Computed values

Cu3PY in P4mm; r²SCAN; unit cell volume (Z = 1): 76.10 Å³